Computed values

- Ba4AsSe2 (Cmcm): r2SCAN+rVV10 ⟨q_Bader⟩(Ba) 1.25 e, ⟨q_Bader⟩(As) -1.93 e, ⟨q_Bader⟩(Se) -1.47 e
- ZnN2F2 (C2/m), at 0.5 GPa: PBEsol+D3 minimum optical phonon frequency ω_min at the Γ point (imaginary modes negative) 81.27 cm-1
- Fr3(SO4)2 (C2/m): DFT-r2SCAN total spin mag. moment incl. SO coupling 1.00 μB per formula unit
- C₄H₈Cl₂O (No. 15): r2SCAN+rVV10 electron effective mass 6.30 m0
- Cu(001) bonded to La₂SiO₅(100) (X1 oxyorthosilicate structure): r2SCAN+rVV10 equilibrium interfacial distance d_0 2.24 angstrom
- WGe₂/GaP(110) Schottky contact: DFT-r2SCAN areal energy density of the interface 0.94 J/m²
- TaCuGa₂ (No. 123): DFT-r2SCAN (remark: metallic, and in good metals electrons carry most of the heat) electronic contribution to the thermal conductivity at 300 K (Wiedemann–Franz law) 89 W/m·K, B/G 1.87, longitudinal wave speed c_L 5.00 km s⁻¹, v_t 2.79 km s⁻¹, Debye sound velocity v_D 3.11 km s⁻¹, characteristic Debye temperature Θ 379 K, minimum lattice thermal conductivity 0.99 W/m·K
- ReRhCoSi (No. 216), on the lattice of MnRhCoSi: DFT-r2SCAN minimum optical phonon frequency ω_min at the Γ point (imaginary modes negative) 189.8 cm-1